Computed values

HSE predicts that α-gallium oxide has a calculated min. direct gap of 4.89 eV, a density of 6.47 g/cm^3 and an energy relative to competing phases of 29 meV per atom. In the lab, it shows a smallest direct gap of 5.3 eV (α (corundum)) and a density of 6.4762 g/cm³ (α (corundum type), 297 K, X-ray density). B3LYP predicts that La10OSe14 (I41/acd) (on the r2SCAN+rVV10 structure) has a calculated min. direct gap of 2.81 eV.